Simulation summary

Pd3Tl2S2 in R-3m by r²SCAN → palladium phonon band centre 117 cm^-1, thallium phonon band centre 63 cm^-1, sulfur phonon band centre 257 cm^-1
monoclinic Ag2CuF6 in P2_1/c, #14 by r²SCAN → silver phonon band centre 140 cm^-1, copper phonon band centre 227 cm^-1, fluorine phonon band centre 258 cm^-1
zinc-blende cadmium oxide by r²SCAN → cadmium phonon band centre 118 cm^-1, oxygen phonon band centre 393 cm^-1
TlGdSe2 in R-3m by r2SCAN+rVV10 → thallium phonon band centre 44 cm^-1, gadolinium phonon band centre 103 cm^-1, selenium phonon band centre 126 cm^-1